orthorhombic GaZr4N2 (Cmcm), (001) slab | DFT (r2SCAN) | γ_surf 2.05 J/m2
tetragonal MgCs2Br4 (I4/mmm), (100) slab, film 8.0 angstroms in thickness | DFT (LDA) | γ_surf 0.24 J/m2
orthorhombic VCa3N3 (Cmcm), (010) slab | DFT (r2SCAN) | γ_surf 0.79 J/m2
tetragonal Co2EuP2 (I4/mmm), (101) slab, film 10.6 angstroms in thickness | DFT (r2SCAN) | γ_surf 1.44 J/m2
NbRu3Ni2Al4 (Amm2), (010) surface, 6.3 Å film | SevenNet-0 (machine-learned potential) | γ_surf 1.70 J/m2
tetragonal Be2SiTe4 (I-4), (101) slab | r²SCAN+rVV10 (remark: may be polar) | γ_surf 0.65 J/m2
telluropalladinite (Pd9Te4), (110) slab | RPBE | γ_surf 0.42 J/m2
triclinic Zr14Hf5ScLiO39 (P1), (100) slab | DFT (r2SCAN) | γ_surf 1.27 J/m2
MgCdZn2S4 (I-42m), (110) surface | r²SCAN+rVV10 | γ_surf 0.67 J/m2
triclinic Al8In3CoSb12 (P1), (32-3) slab | r²SCAN+rVV10 | γ_surf 0.71 J/m2
monoclinic TaHfSr2O6 (P21/c), (001) slab | r²SCAN+rVV10 | γ_surf 1.47 J/m2
rhombohedral Sr6MgZrB6O18 (R-3), (11-20) slab | DFT (r2SCAN) | γ_surf 0.94 J/m2
monoclinic Ba2SiS4 (P21/m), (10-1) slab | r²SCAN+rVV10 | γ_surf 0.40 J/m2
hexagonal GaZr4PN2 (P-6m2), (11-20) slab, film 5.0 angstroms in thickness | DFT (LDA) (remark: doubtful: it includes the strain energy of another functional's geometry) | γ_surf 2.09 J/m2
orthorhombic Bi11La13O24Se12 (Amm2), (311) slab | DFT (r2SCAN) | γ_surf 0.81 J/m2
tetragonal LiBe4H21B4 (I4), (001) slab | DFT (r2SCAN) | γ_surf 0.02 J/m2
tetragonal Ga4Rh5Ti (P4/mmm), (101) slab, film 11.5 angstroms in thickness | HISS (remark: doubtful: it includes the strain energy of another functional's geometry) | γ_surf 2.34 J/m2
tetragonal SnLa5Te4 (I4/m), (110) slab, film 14.4 angstroms in thickness | mBEEF (remark: doubtful: it includes the strain energy of another functional's geometry) | γ_surf 0.51 J/m2
hexagonal Co6Si2B (P-62m), (0001) slab, top layer half a layer of Co3B, then Co3Si2 | DFT (r2SCAN) | γ_surf 2.51 J/m2
monoclinic HgAg2GeSe3Te (Cm), (010) slab, film 4.2 angstroms in thickness | r²SCAN+SOC (remark: doubtful: it includes the strain energy of another functional's geometry) | γ_surf 0.32 J/m2
cubic Co2MnTa (Fm-3m), (111) slab | DFT (r2SCAN) | γ_surf 3.00 J/m2
orthorhombic Ga6Cu6Zr (Immm), (001) slab | DFT (r2SCAN) | γ_surf 1.44 J/m2
chalcopyrite GaAgSe2, (110) slab | r²SCAN+rVV10 | γ_surf 0.46 J/m2
ZnSe (Pmmn), (001) surface, 8.0 Å film | DFT (PBEsol) | γ_surf 1.07 J/m2 [experiment: ZnSe (F-43m): surface energy = 0.6 J/m² ((110) face, fracture energy, fracture experiments)]